Simulation summary

Within r2SCAN+rVV10, ScTi2O3 (space group P-62m, hexagonal) is found to have a unit-cell volume (6 atoms) of 64.14 Å³.

Ta3NbW2C3 (space group P3m1) was studied in hybrid DFT (HSE06), where its volume of the unit cell (Z = 1) equals 119.4 Å³.

NSe (space group C2/c, monoclinic) was studied in r2SCAN+D3(BJ), where its cell volume equals 584.8 Å³ and its number of atoms in the cell equals 32.

Hf2NiAu (space group P4mm, tetragonal) was studied in DFT (PBEsol), where its unit cell volume (Z = 1) equals 68.88 Å³.